Calculated properties

formula; symmetry; functional; result
monoclinic Co2NiPdPt2; #12; EAM (force field); cell volume V (Z = 2) 154.3 Å³
monoclinic Ag3Au7Zn2; #10; DFT (r2SCAN); "cell volume V 211.7 Å³; number of atoms in the cell 12; volume per atom 17.64 Å³"
trigonal S7SnY4; #164; rev-vdW-DF2; "cell volume V 300.6 Å³; number of atoms in the cell 12"
monoclinic Fe3Ni2; #12; DFT-PBEsol; "cell volume V (Z = 2) 109.0 Å³; volume per atom 10.90 Å³"
monoclinic Al3As3InP; #8; GFN1-xTB (tight binding); "cell volume V 360.1 Å³; number of formula units Z 2"
monoclinic Cm2MoO6; #15; r2SCAN+U; "cell volume V (72 atoms) 994.3 Å³; volume per atom 13.81 Å³"
hexagonal BiEu3P; #187; DFT (r2SCAN); "cell volume V 199.1 Å³; number of atoms in the cell 5; volume per atom 39.81 Å³"
monoclinic BaRb2Te4Th; #10; DFT (r2SCAN); "cell volume V 346.3 Å³; number of atoms in the cell 8; volume per atom 43.28 Å³"
cubic GaLa3; #221; r2SCANh; cell volume V (Z = 1) 121.4 Å³
TiSn2NbS8; P3m1; DFT (LDA); "cell volume V (12 atoms) 238.3 Å³; volume per atom 19.85 Å³"
Sc4Pt2Ag3; P-3m1; DFT (r2SCAN); "cell volume V 169.7 Å³; number of formula units Z 1; volume per atom 18.86 Å³"
orthorhombic Ni3Pt2RuSi3; #38; DFT-PBEsol; "cell volume V 221.0 Å³; number of atoms in the cell 18"